Calculated properties

InBi [P4/nmm, tetragonal] by phonons alone in r2SCAN, at 300 K => mean free path of electrons at 300 K in r2SCAN 8.7 nm
TlCu2S2 [I4/mmm] by phonons alone in r2SCAN, at 300 K => mean free path of electrons at 300 K in r2SCAN 5.4 nm